First-principles data

Calculations on PbMgSeTe [P4mm] with GGA-PBEsol yield a cell volume (Z = 2) of 221.6 Å³.
With GGA-PBE, we obtain for Al4Co2MoTa [No. 25] (remark: not the ground state) a unit cell volume of 115.0 Å³ and a number of atoms in the cell of 8.